## Br4I2Sn3 in P-3m1
r2SCAN+rVV10 results
unit-cell volume (9 atoms): 325.8 Å³
volume per atom: 36.20 Å³

## magnesium cadmium oxide MgCd3O4 in I4/mmm
DFT-r2SCAN results
unit cell volume: 197.9 Å³
number of formula units Z: 2

## indium tantalum sulfide InTaS3 in Pnma
r2SCAN+rVV10 results
cell volume (20 atoms): 442.6 Å³
volume per atom: 22.13 Å³

## intermetallic La2LuNi2 in Cmmm
DFT-PBEsol results
volume of the conventional unit cell (Z = 2): 230.8 Å³
volume per atom: 23.08 Å³